Crystal & Space group & Case & Theory & Remark & Result \\
\hline
Cu$_2$La$_5$ & C2/c & - & r2SCAN & - & EFG tensor eigenvalue V$_{zz}$ for Cu 3.30 ×10²¹ V/m²; quadrupole asymmetry parameter for copper 0.49; Cu quadrupolar coupling constant C$_Q$ (absolute value) 17.6 MHz; highest nuclear quadrupole resonance frequency of copper 9.12 MHz \\
Ga$_{16}$Hf$_6$Rh$_7$ & Fm-3m & - & r2SCAN & - & mean E$_{vac}$ for a set of vacancies 0.66 eV \\
Ba$_2$PSbSn(010) & P2$_1$/m & 6.9 Å thick film & LDA & doubtful: it includes the strain energy of another functional's geometry & surface energy σ 0.59 J m-2 \\
FeSi$_3$Y & I4mm & - & r2SCAN & - & Im ε$_{inter}$ at ħω = 3 eV 15; Im ε$_{inter}$ at ħω = 5 eV 12 \\